Computed values

According to rVV10, LiH4PCO3 (space group P21/c, no. 14) has a unit cell volume (40 atoms) of 394.0 Å³.
According to HSE06, Pt6Ni2Co3Rh (space group I4/mmm, no. 139) (remark: doubtful) has a volume of the unit cell of 335.5 Å³, a number of formula units Z of 2 and a volume per atom of 13.98 Å³.
According to MACE-MPA-0 (machine-learned potential), Ag4ScCa2Ge3 (space group P-4m2, no. 115) has a unit cell volume (Z = 1) of 218.0 Å³ and a volume per atom of 21.80 Å³.
According to r²SCAN+rVV10, Tl2Ni3S2 (space group R-3m, no. 166) has a unit cell volume (hexagonal axes) of 355.9 Å³ and a number of formula units Z of 3.